AgScSn2Te4 (#10) by DFT-HSE06 → calculated bandgap 0.14 eV
ytterbium(II) iodide (#164) by DFT-HSE06 → calculated bandgap 3.02 eV